Simulation summary

crystal  symmetry  functional  remark  result
Na3Li3P2  P3m1, #156  RPBE  -  unit-cell volume 163.5 Å³; number of formula units Z 1; volume per atom 20.44 Å³
SnSe2  R3m  vdW-DF2  doubtful: it relaxed to a cell whose proportions differ from the given one's by over 8%  unit cell volume (hexagonal axes) 269.7 Å³; number of atoms in the cell 9; volume per atom 29.97 Å³
CsNaHI  P4mm  revPBE  -  conventional cell volume 164.2 Å³; number of formula units Z 1; volume per atom 41.05 Å³
Mn2FeCo  Cm, #8  MEAM (force field)  -  cell volume V (8 atoms) 93.93 Å³
Ga4PAs2Sb  I-42m, #121  GFN1-xTB (tight binding)  -  cell volume V (16 atoms) 395.5 Å³
Zr2N2O  C2/m, #12  r2SCAN meta-GGA  -  conventional cell volume (30 atoms) 365.2 Å³
NiAs-type PtSn  P63/mmc  vdW-DF2  -  cell volume V (4 atoms) 93.28 Å³
Pr3Ni4Ge4  Immm, #71  r2SCAN meta-GGA  -  unit cell volume (Z = 2) 413.6 Å³; volume per atom 18.80 Å³
CsHF  C2/m, #12  SOGGA  -  unit cell volume (12 atoms) 269.8 Å³
Ba2SrPbS4  P2/m  PET-MAD-S 1.6+D3(BJ) (machine-learned potential)  -  unit cell volume 236.3 Å³; number of formula units Z 1
Co2Pt3Cu  P4/mmm, #123  r2SCAN+rVV10  -  unit cell volume 79.31 Å³; number of formula units Z 1; volume per atom 13.22 Å³
Sn2Si2CGe3  Pmm2, #25  vdW-DF3-opt2  -  volume of the conventional unit cell 173.1 Å³; number of atoms in the cell 8